Computed values

formula, symmetry, method, cell volume V [Å³], number of formula units Z
SrCaGa2, "Amm2, No. 38", GGA-PBEsol, 217.8, 2
CdZn3Se4, "P-43m, No. 215", r²SCAN, 193.4, 1